Formula; Space group; Theory; Wire-grid polarizer extinction ratio at 193 nm [dB]; Transmission of the wire grid at 193 nm [%]
cubic Ba16ScGa7Nb8O48; Fm-3m; Meep, on r2SCAN with the gap of HSE06; 41.7; 28